LiMo4Nd2O16Rb [C2/c] / r2SCAN shifted to the HSE06 gap (remark: 4f levels left out) / threshold energy for direct absorption of 1 per micrometer: 4.92 eV / theoretical absorption onset energy minus bandgap: 0.12 eV / threshold energy for direct absorption of 10 per micrometer: 5.11 eV / direct contribution to the absorption coefficient at 589 nm: 0.00 per μm / photovoltaic efficiency limit of a 0.5 μm film from direct optical transitions: 0.0 %
Ba(ClO4)2·3H2O [P63/m] / r2SCAN shifted to the HSE06 gap / threshold energy for direct absorption of 1 per micrometer: 8.51 eV / theoretical absorption onset energy minus bandgap: 0.80 eV / threshold energy for direct absorption of 10 per micrometer: 8.82 eV / direct contribution to the absorption coefficient at 589 nm: 0.00 per μm / photovoltaic efficiency limit of a 0.5 μm film from direct optical transitions: 0.0 %
BiH2O6Re [P1] / r2SCAN shifted to the HSE06 gap with spin–orbit coupling / threshold energy for direct absorption of 1 per micrometer: 3.20 eV / theoretical absorption onset energy minus bandgap: 0.02 eV / threshold energy for direct absorption of 10 per micrometer: 3.54 eV / direct contribution to the absorption coefficient at 589 nm: 0.00 per μm / photovoltaic efficiency limit of a 0.5 μm film from direct optical transitions: 2.7 %
Li2MnO4Si [Pc] / r2SCAN+U shifted to the HSE06 gap / threshold energy for direct absorption of 1 per micrometer: 5.11 eV / theoretical absorption onset energy minus bandgap: 0.30 eV / threshold energy for direct absorption of 10 per micrometer: 6.48 eV / direct contribution to the absorption coefficient at 589 nm: 0.00 per μm / photovoltaic efficiency limit of a 0.5 μm film from direct optical transitions: 0.0 %
CsMn(CO3)2 [P-1] / r2SCAN+U shifted to the HSE06 gap / threshold energy for direct absorption of 1 per micrometer: 3.06 eV / theoretical absorption onset energy minus bandgap: 0.10 eV / threshold energy for direct absorption of 10 per micrometer: 3.52 eV / direct contribution to the absorption coefficient at 589 nm: 0.00 per μm / photovoltaic efficiency limit of a 0.5 μm film from direct optical transitions: 2.9 %
Cl6InK2Rb3 [C2/m] / r2SCAN+rVV10 shifted to the HSE06 gap / threshold energy for direct absorption of 1 per micrometer: 4.38 eV / theoretical absorption onset energy minus bandgap: 0.13 eV / threshold energy for direct absorption of 10 per micrometer: 4.73 eV / direct contribution to the absorption coefficient at 589 nm: 0.00 per μm / photovoltaic efficiency limit of a 0.5 μm film from direct optical transitions: 0.0 %
Na3AcBi2S6 [C2/m] / r2SCAN+rVV10 shifted to the HSE06 gap / threshold energy for direct absorption of 1 per micrometer: 3.26 eV / theoretical absorption onset energy minus bandgap: 0.22 eV / threshold energy for direct absorption of 10 per micrometer: 3.46 eV / direct contribution to the absorption coefficient at 589 nm: 0.00 per μm / photovoltaic efficiency limit of a 0.5 μm film from direct optical transitions: 2.4 %
Ba2O7SrZr2 [I4/mmm] / r2SCAN shifted to the HSE06 gap / threshold energy for direct absorption of 1 per micrometer: 5.25 eV / theoretical absorption onset energy minus bandgap: 0.47 eV / threshold energy for direct absorption of 10 per micrometer: 5.73 eV / direct contribution to the absorption coefficient at 589 nm: 0.00 per μm / photovoltaic efficiency limit of a 0.5 μm film from direct optical transitions: 0.0 %
BaCuF6Li [P312] / r2SCAN shifted to the HSE06 gap / threshold energy for direct absorption of 1 per micrometer: 4.21 eV / theoretical absorption onset energy minus bandgap: 0.06 eV / threshold energy for direct absorption of 10 per micrometer: 4.75 eV / direct contribution to the absorption coefficient at 589 nm: 0.00 per μm / photovoltaic efficiency limit of a 0.5 μm film from direct optical transitions: 0.0 %
BeCdO2 [Pna21] / r2SCAN shifted to the HSE06 gap / threshold energy for direct absorption of 1 per micrometer: 3.15 eV / theoretical absorption onset energy minus bandgap: 0.25 eV / threshold energy for direct absorption of 10 per micrometer: 3.77 eV / direct contribution to the absorption coefficient at 589 nm: 0.00 per μm / photovoltaic efficiency limit of a 0.5 μm film from direct optical transitions: 2.9 %
NaO6Rb3Te2 [P-3m1] / r2SCAN shifted to the HSE06 gap / threshold energy for direct absorption of 1 per micrometer: 4.71 eV / theoretical absorption onset energy minus bandgap: 0.18 eV / threshold energy for direct absorption of 10 per micrometer: 4.81 eV / direct contribution to the absorption coefficient at 589 nm: 0.00 per μm / photovoltaic efficiency limit of a 0.5 μm film from direct optical transitions: 0.0 %
As2NaO7Y [C2] / r2SCAN shifted to the HSE06 gap / threshold energy for direct absorption of 1 per micrometer: 5.98 eV / theoretical absorption onset energy minus bandgap: 0.19 eV / threshold energy for direct absorption of 10 per micrometer: 6.86 eV / direct contribution to the absorption coefficient at 589 nm: 0.00 per μm / photovoltaic efficiency limit of a 0.5 μm film from direct optical transitions: 0.0 %
H5K4Na [R-3m] / r2SCAN shifted to the HSE06 gap / threshold energy for direct absorption of 1 per micrometer: 4.50 eV / theoretical absorption onset energy minus bandgap: 0.04 eV / threshold energy for direct absorption of 10 per micrometer: 4.62 eV / direct contribution to the absorption coefficient at 589 nm: 0.00 per μm / photovoltaic efficiency limit of a 0.5 μm film from direct optical transitions: 0.0 %
CrO5Sr3 [I4/mcm] / r2SCAN+U shifted to the HSE06 gap / threshold energy for direct absorption of 1 per micrometer: 3.50 eV / theoretical absorption onset energy minus bandgap: 0.18 eV / threshold energy for direct absorption of 10 per micrometer: 3.64 eV / direct contribution to the absorption coefficient at 589 nm: 0.00 per μm / photovoltaic efficiency limit of a 0.5 μm film from direct optical transitions: 1.0 %
C6H9N5Pd [P-1] / r2SCAN+rVV10 shifted to the HSE06 gap / threshold energy for direct absorption of 1 per micrometer: 5.22 eV / theoretical absorption onset energy minus bandgap: 0.57 eV / threshold energy for direct absorption of 10 per micrometer: 5.63 eV / direct contribution to the absorption coefficient at 589 nm: 0.00 per μm / photovoltaic efficiency limit of a 0.5 μm film from direct optical transitions: 0.0 %
Na2NiV2O4F6·2H2O [P21/c] / r2SCAN+U shifted to the HSE06 gap / threshold energy for direct absorption of 1 per micrometer: 4.22 eV / theoretical absorption onset energy minus bandgap: 0.10 eV / threshold energy for direct absorption of 10 per micrometer: 4.80 eV / direct contribution to the absorption coefficient at 589 nm: 0.00 per μm / photovoltaic efficiency limit of a 0.5 μm film from direct optical transitions: 0.0 %